Computed values

Formula & Symmetry & Method & Result \\
\hline
TiO2 & I4/mmm & MACE-MPA-0 (machine-learned potential) & conventional cell volume (Z = 8) 618.2 Å³ \\
Cs$_2$Ag$_3$I$_2$Br$_3$ & C2/m, No. 12 & SevenNet-0 (machine-learned potential) & conventional cell volume (20 atoms) 783.4 Å³; volume per atom 39.17 Å³ \\
TlPO3 & P21/c & r2SCAN & conventional cell volume 327.8 Å³; number of formula units Z 4 \\
BaSb$_2$Co$_2$O$_7$ & C2, No. 5 & PBE+U & conventional cell volume (Z = 2) 445.0 Å³; volume per atom 18.54 Å³ \\
TiNbAl4 & F-43m & PBEsol & conventional cell volume (Z = 4) 375.1 Å³ \\
Ti$_2$MoRu intermetallic & P4/mmm, No. 123 & rev-vdW-DF2 & conventional cell volume 59.81 Å³; number of formula units Z 1 \\
Cs$_2$K$_2$ZnBiSb & R3m, No. 160 & r2SCAN & conventional cell volume (hexagonal axes, Z = 3) 1017 Å³ \\
sodium copper manganese oxide (NaCuMnO$_4$) & P2$_1$/m, No. 11 & r2SCAN+U & conventional cell volume (Z = 2) 159.6 Å³ \\
Co6Cu & P-3m1 & PBEsol & conventional cell volume (14 atoms) 146.8 Å³; volume per atom 10.49 Å³ \\
Ba$_2$Rh$_2$Zn intermetallic & Immm, No. 71 & PET-OMat-S (machine-learned potential) & conventional cell volume (10 atoms) 258.0 Å³; volume per atom 25.80 Å³ \\
LiBF$_4$ & P3$_1$21, No. 152 & PBE & conventional cell volume (18 atoms) 248.9 Å³; volume per atom 13.83 Å³ \\
Cs$_2$PbBrCl$_2$I & Imm2, No. 44 & r2SCAN & conventional cell volume 620.6 Å³; number of formula units Z 2 \\
YLuAu4O8 & I-4 & PBEsol & conventional cell volume 349.6 Å³; number of formula units Z 2; volume per atom 12.48 Å³ \\
Cd$_5$SeTe$_4$ & R3m, No. 160 & Stillinger-Weber (force field) & conventional cell volume (hexagonal axes) 979.7 Å³; number of formula units Z 3 \\
Ga$_4$C$_2$SSe & I$\bar{4}$, No. 82 & r2SCAN & conventional cell volume 262.7 Å³; number of formula units Z 2; volume per atom 16.42 Å³ \\
Ce$_2$CN$_2$O$_2$ & P$\bar{3}$m1, No. 164 & SevenNet-0 (machine-learned potential) & conventional cell volume 110.6 Å³; number of formula units Z 1 \\